First-principles data

With DFT (r2SCAN), we obtain for AuPd$_{2}$ZnO$_{6}$ [Cmmm, No. 65] an elastic constant C$_{11}$ of 301 GPa, an elastic constant C$_{12}$ of 139 GPa, an elastic constant C$_{13}$ of 134 GPa, an elastic constant C$_{22}$ of 326 GPa, an elastic constant C$_{23}$ of 139 GPa and an elastic constant C$_{33}$ of 286 GPa.

Calculations on columbite-(Fe) (ferrous niobate) with r2SCAN+U yield a mean net atomic charge of Fe from Bader analysis of 1.57 e, a mean net atomic charge of Nb from Bader analysis of 2.84 e and a mean net atomic charge of O from Bader analysis of -1.21 e.

Calculations on Cu$_{2}$MgCaAs$_{2}$ [R-3m, No. 166] with DFT (r2SCAN) yield an atomic volume of 18.8 Å^3/atom.

With DFT (r2SCAN), we obtain for NaN3 [C2/m] an elastic constant C$_{44}$ of 2.4 GPa, an elastic constant C$_{55}$ of 16.0 GPa, an elastic constant C$_{66}$ of 12.2 GPa, an elastic constant C$_{15}$ of 15.8 GPa, an elastic constant C$_{25}$ of 0.2 GPa and an elastic constant C$_{35}$ of 21.6 GPa.

With r2SCAN+rVV10, we obtain for CaLaSeS [R3m] an atomic volume of 25.4 Å^3/atom.

With hybrid DFT (HSE06), we obtain for Ga$_{3}$InS$_{6}$ [P1, No. 1] a computed band gap of 2.95 eV.

With DFT (PBEsol), we obtain for a neutral Ni vacancy (site 2 of 3) in Ir2Co5Ni3 [Cm] (30-atom cell, from the pure elements) an energy of formation of 1.91 eV.

With DFT (r2SCAN), we obtain for TaInZn$_{2}$N$_{4}$ [Pmn2$_{1}$, No. 31] a P$_{s}$ of 120 μC/cm², an upper limit of the energy barrier to polarisation reversal of 142 meV/atom, a polar well depth ΔE per atom (upper bound) of 142 meV/atom, an upper limit on the intrinsic ferroelectric switching field E$_{sw}$ of 29.0 MV/cm and a nonpolar reference energy per atom above the polar state of 142 meV/atom.

With DFT (r2SCAN), we obtain for ScIr2Ga [P4/mmm] a magnitude of C$_{Q}$(Ga) of 12.7 MHz and a highest NQR transition frequency for Ga of 6.37 MHz.

With DFT (r2SCAN), we obtain for Cu$_{2}$MgY$_{2}$ [P4/mbm, No. 127] an electron-phonon coupling parameter λ$_{ep}$ of 0.72, a share of the total EPC constant due to the three lowest-frequency phonon branches of 29 %, a superconducting T$_{c}$ of 3.1 K, a T$_{c}$ (anisotropic) of 3.3 K, a critical temperature T$_{c}$ estimated with McMillan's equation of 3.4 K and an Allen–Dynes T$_{c}$ of 3.6 K.

With r2SCAN with HSE06 band edges, we obtain for an arsenic-on-germanium substitution in antifluorite dimagnesium germanide [Fm-3m, No. 225] a trap level E$_{t}$ − E$_{v}$ (+1/0) of 0.50 eV and a donor ionization energy (+1/0) of 0.01 eV.

In the lab, GaSb (F-43m) shows a surface ionisation energy of 4.8 eV (photoemission threshold). With r2SCAN+rVV10, we obtain for the (10-10) surface of 2H-gallium(III) antimonide (terminated by GaSb over GaSb, from the bulk band edges) a surface ionisation energy of 4.54 eV.

With r2SCAN + SOC, we obtain for ZnMgS$_{2}$ [P3m1, No. 156] a spin-orbit split-off energy of 0.063 eV, a hole-band spin splitting of 0.00 meV and a conduction-electron spin splitting of 0.00 meV.

With DFT (LDA), we obtain for Hf$_{4}$C$_{3}$O [R-3m, No. 166] a computed band gap of 0.00 eV.

With DFT (r2SCAN), we obtain for Pt$_{2}$Pd$_{3}$Sb [Cmmm, No. 65] a R at λ = 450 nm of 57 %, a R at λ = 550 nm of 61 %, a R at λ = 633 nm of 64 % and a R at λ = 650 nm of 64 %.

With hybrid DFT (HSE06), we obtain for Mg3BeSe4 [I-42m] a ΔH$_{f}$ of -1.26 eV/atom.

With r2SCAN+rVV10, we obtain for the 121Sb Mössbauer parameters of PuK$_{3}$Sb$_{2}$Te$_{6}$ [C2/m, No. 12] a Sb isomer shift δ (vs. InSb) of -7.26 mm/s, a Sb quadrupole interaction eQV_zz of 0.80 mm/s, a zz component of the Sb electric-field-gradient tensor in its principal axis system of -1.83 ×10²¹ V/m² and an EFG asymmetry parameter η at the Sb site of 0.16.

Calculations on Bi$_{2}$ClF$_{5}$ [Immm, No. 71] with r2SCAN+rVV10 yield a computed lowest direct bandgap of 4.63 eV.

Calculations on MoInMnF$_{6}$ [P-31c, No. 163] with r2SCAN+U yield a mean Mn spin magnetic moment including the spin polarization it induces of 5 μB and a mean Mo spin magnetic moment including the spin polarization it induces of 3 μB.

Calculations on In$_{2}$Rh$_{3}$Mn [Cmmm, No. 65] with DFT (r2SCAN) yield a plasma energy ħω_p of 3.84 eV, a r.m.s. Fermi speed of 6.56 ×10⁵ m/s, a ρ$_{0λ}$ product of 23.3 ×10⁻¹⁶ Ω m², a smallest intraband plasma frequency of 3.61 eV, a plasma frequency along the direction where it is highest of 4.17 eV and a product of bulk resistivity and mean free path (ρ$_{0λ}$) along the optimal axis of 20.0 ×10⁻¹⁶ Ω m².

Calculations on Sr$_{2}$V$_{2}$O$_{7}$ (distrontium divanadate) [P-1, No. 2] with DFT (r2SCAN) yield an rms vibrational amplitude of Sr in the a direction at 298 K of 0.088 Å, a u$_{rms}$(Sr) along b at 298 K of 0.102 Å, a root mean square atomic displacement (Sr, ∥ c, 298 K) of 0.094 Å, an rms vibrational amplitude of V in the a direction at 298 K of 0.077 Å, a u$_{rms}$(V) along b at 298 K of 0.080 Å and a root mean square atomic displacement (V, ∥ c, 298 K) of 0.078 Å.

Calculations on Ni$_{3}$IrGe$_{2}$Si$_{2}$ [Pm, No. 6] with DFT (r2SCAN) yield a mean density of states in a window of roughly ±0.2 eV centred on E$_{F}$ of 0.269 states/eV per atom.

With DFT (r2SCAN), we obtain for CrTa$_{3}$ [P4/mmm, No. 123] an incompressibility of 201 GPa.

With HSE06 + SOC, we obtain for electrons in La2NSeF [C2/m] a peak relaxation-time-normalized power factor at 300 K of 5.9 ×10¹⁰ W/(m K² s), a peak relaxation-time-normalized power factor at 600 K of 15 ×10¹⁰ W/(m K² s) and a peak relaxation-time-normalized power factor at 900 K of 22 ×10¹⁰ W/(m K² s).

With r2SCAN with HSE06 band edges, we obtain for an aluminum-on-zinc substitution in Be$_{3}$ZnTe$_{4}$ [P-43m, No. 215] (in the growth environment that most promotes this defect) a defect formation energy ΔH$_{D}$,q (q = +1, E$_{F}$ = E$_{V}$) of -0.85 eV and a defect formation energy ΔH$_{D}$,q (q = -1, E$_{F}$ = E$_{V}$) of 4.12 eV.

Calculations on NpBr$_{6}$Cl [C2/m, No. 12] with r2SCAN+rVV10 yield an energy above the ground-state hull of 102 meV/atom, an E$_{coh}$ per atom of 2.88 eV/atom, a D$_{calc}$ of 4.09 g/cm³ and a ΔE$_{f}$ with SOC of -1.003 eV/atom.

With r2SCAN+U, we obtain for the V(2p3/2) photoemission peak of VP$_{2}$O$_{7}$ [P2$_{1}$, No. 4] a core-electron binding energy (CEBE) measured from the VB top of 516.34 eV.

With DFT (PBEsol), we obtain for Pd3In [Pm-3m] (+1.2% biaxial strain in the (110) plane) a mean density of states in a window of roughly ±0.2 eV centred on E$_{F}$ of 0.833 states/eV per atom, an average electron speed at the Fermi level of 3.488 10⁵ m/s, an energy difference ΔE with respect to the unstrained lattice of 3.132 meV/atom and a direction-averaged in-plane stress σ$_{ip}$ (positive for tension) of 2.873 GPa.

Calculations on PdNb$_{2}$Ti$_{3}$ [P4/mmm, No. 123] with DFT (r2SCAN) yield a nearest-neighbour Ti–Pd distance of 2.77 Å and a nearest-neighbour Ti–Nb distance of 2.80 Å.

With DFT (PBEsol), we obtain for orthorhombic zinc germanium dinitride (+2% strain along [001], no Poisson relaxation) an effective mass of electrons of 0.17 mₑ.

With hybrid DFT (HSE06), we obtain for CuWTaTi [F-43m, No. 216] an incompressibility of 196 GPa.

With DFT (r2SCAN), we obtain for AlPd$_{5}$Zr [P4/mmm, No. 123] a ΔH$_{f}$ of -0.80 eV/atom.